Calculated properties

formula	symmetry	functional	result
PbLa₂BaO₆	R3̄	DFT-PBEsol	conventional cell volume (hexagonal axes) 530.7 Å³; number of formula units Z 3
Ru₂TiTa	P4/mmm	DFT (LDA)	conventional cell volume (4 atoms) 58.26 Å³; volume per atom 14.56 Å³
Bi₃Mg₄Sr₂Sb	Amm2	PET-OMAD-S (machine-learned potential)	conventional cell volume (20 atoms) 595.0 Å³
Zn₃Mg₅S₈	R3m	DFT-PBE	conventional cell volume (hexagonal axes) 843.7 Å³; number of formula units Z 3
Ir₂Y₇Te₂	Imm2	DFT-PBEsol	conventional cell volume 567.5 Å³; number of formula units Z 2; volume per atom 25.80 Å³
PdNbP	Pnma	DFT-r2SCAN	conventional cell volume (Z = 4) 177.5 Å³; volume per atom 14.79 Å³
InScO₃	P3̄m1	MACE-MPA-0 (machine-learned potential)	conventional cell volume (20 atoms) 242.7 Å³
Hf₄CN₃	R3̄m	DFT-PBEsol	conventional cell volume (hexagonal axes) 277.4 Å³; number of atoms in the cell 24
Cs2La3Ga5Si4	C2/m	r2SCAN+rVV10	conventional cell volume 1806 Å³; number of formula units Z 4
ZnAu	Pmma	BEEF-vdW	conventional cell volume 66.88 Å³; number of formula units Z 2
ZnCa₃Ge₃	C2/m	DFT-r2SCAN	conventional cell volume (28 atoms) 639.5 Å³; volume per atom 22.84 Å³
W₃Ti₂C₂N₃	P3m1	DFT-HSE06	conventional cell volume (10 atoms) 100.3 Å³